Ba2GeSe4 (space group P21/m)
functional: r2SCAN+rVV10
r.m.s. amplitude of vibration of barium parallel to the a axis at 298 K: 0.130 Å
u_rms(Ba) along b at 298 K: 0.140 Å
Ba c-axis RMS displacement at 298 K: 0.109 Å
r.m.s. amplitude of vibration of germanium parallel to the a axis at 298 K: 0.109 Å
u_rms(Ge) along b at 298 K: 0.108 Å
Ge c-axis RMS displacement at 298 K: 0.109 Å